r2SCAN+U gives RbNp(PO4)2 (C2/m) a Vzz at the Rb nucleus of -3.32 ×10²¹ V/m², a ηQ(Rb) of 0.33, a magnitude of the Rb quadrupole coupling constant of 10.7 MHz, a position of the highest-frequency peak in the rubidium NQR spectrum of 5.45 MHz, a Vzz at the P nucleus of -5.45 ×10²¹ V/m² and a ηQ(P) of 0.47.
DFT (r2SCAN) predicts that CeCdSn2 (P4/mmm) has a Vzz at the Cd nucleus of 3.44 ×10²¹ V/m², a ηQ(Cd) of 0.05, a Vzz at the Sn nucleus of 21.6 ×10²¹ V/m² and a ηQ(Sn) of 0.36.